Calculated properties

Crystal & Symmetry & Functional & Result \\
\hline
rhombohedral Ca2BiHfO6 & R3, No. 146 & r²SCAN & conduction-band effective mass parallel to the ab plane 3.9 m_e; electron effective mass along c 3.4 m_e \\
monoclinic Li2CoSnO4 & P2/m, No. 10 & r2SCAN+U & electron m* (∥ b) 0.40 m_e; electron m* at 10° relative to the c axis 0.46 m_e; electron mass in a direction 10° away from the perpendicular to the b–c plane 0.60 m_e \\